Calculated properties

When NiCuBe₂ [Fm3̄m] is calculated with r²SCAN+rVV10, the mass per unit volume is 6.43 g/cm^3, the energy above the convex hull of competing phases is 26 meV per atom, the E_coh per atom is 4.46 eV atom⁻¹ and the density of states at the Fermi level is 0.36 per eV per atom.
When alpha-trizinc divanadate is calculated with r2SCAN meta-GGA, the mass per unit volume is 4.91 g/cm^3, the energy above the convex hull of competing phases is 0 meV per atom and the E_coh per atom is 4.96 eV atom⁻¹. Experimentally, it has a density of 5000 kg/m³.
When amorphous zirconium-tantalum-silicon alloy (70 at.% Zr, 14 at.% Ta and 16 at.% Si) is calculated with r2SCAN meta-GGA (remark: a learned potential made the glass), the dens. is 7.41 g/cm^3.
We ran r²SCAN+rVV10 on TlInP₂ [I4̄2d] and found that its mass per unit volume is 6.01 g/cm^3, its energy above the convex hull of competing phases is 110 meV per atom and its E_coh per atom is 3.11 eV atom⁻¹.
When Pt₅AlTe₂ [I4/mmm] is calculated with r²SCAN+D4, the mass per unit volume is 13.42 g/cm^3, the energy above the convex hull of competing phases is 14 meV per atom and the density of states at the Fermi level is 0.36 per eV per atom.
We ran a learned potential on amorphous Ga8Sb7Se72.2S12.8 and found that its ρ_mass is 4.166 g/cm^3 and its atomic density (N) is 33.340 atoms/nm³.
We ran r²SCAN+rVV10 on amorphous Si72Zn28 oxide (remark: a learned potential made the glass) and found that its dens. is 2.83 g/cm^3.
We ran r²SCAN+U on LiNi₂H₃P₄O₁₄ [Cc] and found that its mass per unit volume is 3.04 g/cm^3 and its energy above the convex hull of competing phases is -9 meV per atom.
We ran r2SCAN meta-GGA on K₂Na₃B₃ [P4̄m2] and found that its mass per unit volume is 1.14 g/cm^3, its energy above the convex hull of competing phases is 48 meV per atom, its E_coh per atom is 2.95 eV atom⁻¹ and its density of states at the Fermi level is 0.34 per eV per atom.
When a-Bi-W-Te-O (cation ratio Bi:W:Te = 46:40:14) is calculated with r²SCAN+rVV10 (remark: a learned potential made the glass), the dens. is 7.01 g/cm^3.
We ran r²SCAN+rVV10 on Li₂CuSbS₄ [I4̄2m] and found that its mass per unit volume is 3.35 g/cm^3, its energy above the convex hull of competing phases is 22 meV per atom and its E_coh per atom is 3.54 eV atom⁻¹.
When ordered BaS₀.₅Se₀.₅ [P4/mmm] is calculated with r2SCAN meta-GGA, the mass per unit volume is 4.579 g/cm^3, the average nearest-neighbor distance is 3.270 angstrom, the lattice constant a is 4.625 angstrom, the c-axis lattice parameter is 6.541 angstrom and the ⟨d⟩ from the Ba site to its 6 NNs is 3.270 angstrom.